DFT results

According to r²SCAN, Co20Mn3B6 (Fm-3m) has a one-dimensional rms displacement of Mn atoms at 298 K of 0.075 Å, a one-dimensional rms displacement of Co atoms at 298 K of 0.065 Å and a one-dimensional rms displacement of B atoms at 298 K of 0.076 Å.